MACE-MPA-0 (machine-learned potential) predicts that Pb2Sn2HgS5 (Cm, no. 8) has a lowest optical phonon frequency at Γ (imaginary shown as negative) of 25.33 cm^-1.

HSE06 predicts that α-quartz GeO2 (P3121) has a lowest optical phonon frequency at Γ (imaginary shown as negative) of 117.5 cm^-1.

SG4 predicts that Sr2AgZn (P4/mmm, no. 123) has a lowest optical phonon frequency at Γ (imaginary shown as negative) of 59.05 cm^-1.

PBEsol0 gives Sc2In2YN5 (R3m, no. 160) a lowest optical phonon frequency at Γ (imaginary shown as negative) of 83.83 cm^-1.

PBEsol predicts that ScTiP2 (I4_1/amd, no. 141) has a lowest optical phonon frequency at Γ (imaginary shown as negative) of 145.1 cm^-1, a phonon resistivity ρph perpendicular to c at T = 300 K of 28.22 micro-ohm cm, a c-axis electron-phonon resistivity at 300 K of 41.87 micro-ohm cm, a dimensionless electron–phonon coupling λel-ph of 0.386 and a conduction-electron mean free path at 300 K of 4.984 nm.

HSE03 gives Ti4GaSn (P-6m2, no. 187) a lowest optical phonon frequency at Γ (imaginary shown as negative) of 98.24 cm^-1.

PET-MAD-S 1.6+D3(BJ) (machine-learned potential) predicts that beta-GaS (P6_3/mmc, no. 194) has a lowest optical phonon frequency at Γ (imaginary shown as negative) of 23.04 cm^-1.

vdW-DF-C09 predicts that rock-salt InP (Fm-3m) (-1% biaxial strain in the (110) plane) has a lowest optical phonon frequency at Γ (imaginary shown as negative) of 170.8 cm^-1.

PBEsol predicts that Tl2HSBr (P2_1/m, no. 11) (-1% strain applied along the [100] axis) has a lowest optical phonon frequency at Γ (imaginary shown as negative) of 25.29 cm^-1, a mean high-frequency relative permittivity of 7.178 and an orientationally averaged refractive index in the long-wavelength limit of 2.679.

PET-OMat-S (machine-learned potential) predicts that L12 NbRu3 ((111)-plane biaxial strain: -0.8%) has a lowest optical phonon frequency at Γ (imaginary shown as negative) of 116.5 cm^-1.

BEEF-vdW gives Ca3Zn (P-6m2, no. 187) a lowest optical phonon frequency at Γ (imaginary shown as negative) of 57.10 cm^-1.

HSE06 predicts that NbMo (Fd-3m, no. 227) has a lowest optical phonon frequency at Γ (imaginary shown as negative) of 214.5 cm^-1.

HSE06 gives ordered Cd0.25Hg0.25Zn0.5Se (P3m1, no. 156) (+2.25% shear deformation between [11-20] and [1-100]) a lowest optical phonon frequency at Γ (imaginary shown as negative) of 24.57 cm^-1.

r2SCAN predicts that Cd2ZnSe3 (P3m1) has a lowest optical phonon frequency at Γ (imaginary shown as negative) of 31.14 cm^-1.

LDA gives In4AlSb5 (I-4m2) a lowest optical phonon frequency at Γ (imaginary shown as negative) of 35.56 cm^-1.

HSE06 gives Ta4Pt (Fmmm, no. 69) a lowest optical phonon frequency at Γ (imaginary shown as negative) of 35.61 cm^-1.